First-principles data

r2SCAN meta-GGA gives orthorhombic Cu3O6Sc (Cmmm, No. 65) a second-order elastic constant C11 of 351 GPa, a second-order elastic constant C12 of 139 GPa, a second-order elastic constant C13 of 120 GPa, a second-order elastic constant C22 of 375 GPa, a second-order elastic constant C23 of 123 GPa and a second-order elastic constant C33 of 278 GPa.
r2SCAN meta-GGA predicts that the Mössbauer signal from 121Sb nuclei in monoclinic FeO6SbSr2 (P21/c, No. 14) has an isomer shift at Sb nuclei (InSb standard) of 8.12 mm/s, a quadrupole coupling eQV_zz at the Sb site of -0.21 mm/s and a Sb-site Vzz of 0.48 ×10²¹ V/m².